- Sn12Pd4Ba (Im-3): r²SCAN DOS at EF 0.42 per eV per atom